When Cs2ReBr2Cl4 (I4/mmm) is calculated with r²SCAN+rVV10, the sizes of spin moments (with spin-orbit coupling, Re) is 1.79 μB.
When UPdCu₄ (F4̄3m, cubic) is calculated with r2SCAN meta-GGA, the sizes of spin moments (with spin-orbit coupling, U) is 1.86 μB.
When Rb₄UNp₃S₈ (R3̄m, rhombohedral) is calculated with r²SCAN+rVV10, the sizes of spin moments (with spin-orbit coupling, U) is 2.35 μB and the sizes of spin moments (with spin-orbit coupling, Np) is 3.52 μB.
When Fr₂KAuF₆ (Fm3̄m, cubic) is calculated with r2SCAN meta-GGA, the sizes of spin moments (with spin-orbit coupling, Au) is 1.00 μB.
When HfCrC (P6̄2m, hexagonal) is calculated with r2SCAN meta-GGA, the sizes of spin moments (with spin-orbit coupling, Cr) is 1.54 μB and the net spin moment (with spin-orbit coupling) is 1.51 μB per formula unit.
When Fe₉Ir₃B₄ (Pm, monoclinic) is calculated with r2SCAN meta-GGA, the sizes of spin moments (with spin-orbit coupling, Ir) is 0.42 μB, the sizes of spin moments (with spin-orbit coupling, B) is 0.16 μB and the net spin moment (with spin-orbit coupling) is 24.16 μB per formula unit.
We ran r2SCAN meta-GGA on CoHf₂N₂ (I4/mmm, tetragonal) and found that its sizes of spin moments (with spin-orbit coupling, Co) is 1.02 μB and its net spin moment (with spin-orbit coupling) is 0.80 μB per formula unit.
When RbSn(SO4)2 (P-3) is calculated with r2SCAN meta-GGA, the sizes of spin moments (with spin-orbit coupling, Sn) is 0.23 μB and the net spin moment (with spin-orbit coupling) is 1.00 μB per formula unit.
When CrCo₂Pt (P4/mmm, tetragonal) is calculated with r2SCAN meta-GGA, the sizes of spin moments (with spin-orbit coupling, Cr) is 3.04 μB, the sizes of spin moments (with spin-orbit coupling, Co) is 1.65 μB and the net spin moment (with spin-orbit coupling) is 0.12 μB per formula unit.
We ran r²SCAN+U+rVV10 on Fr₃NaMn₂Cl₈ (P3̄m1, trigonal) and found that its sizes of spin moments (with spin-orbit coupling, Mn) is 4.28 μB.
We ran r²SCAN+rVV10 on Ca₂PuI₆ (C2/m, monoclinic) and found that its sizes of spin moments (with spin-orbit coupling, Pu) is 5.36 μB and its net spin moment (with spin-orbit coupling) is 5.86 μB per formula unit.
We ran r²SCAN+U on Tl₃UCl₇ (P1, triclinic) and found that its sizes of spin moments (with spin-orbit coupling, U) is 1.77 μB and its net spin moment (with spin-orbit coupling) is 1.90 μB per formula unit.
We ran r²SCAN+U on Cd₂FePuO₆ (R3̄, rhombohedral) and found that its sizes of spin moments (with spin-orbit coupling, Fe) is 4.00 μB, its sizes of spin moments (with spin-orbit coupling, Pu) is 2.75 μB and its net spin moment (with spin-orbit coupling) is 7.83 μB per formula unit.
When MnSn4Se5 (I4) is calculated with r²SCAN+rVV10, the sizes of spin moments (with spin-orbit coupling, Mn) is 4.39 μB.
When MnAu8Al2 (P-1) is calculated with r2SCAN meta-GGA, the sizes of spin moments (with spin-orbit coupling, Mn) is 4.36 μB and the net spin moment (with spin-orbit coupling) is 4.65 μB per formula unit.
When Ta₂VPd₈ (C2/m, monoclinic) is calculated with r2SCAN meta-GGA, the sizes of spin moments (with spin-orbit coupling, V) is 1.97 μB.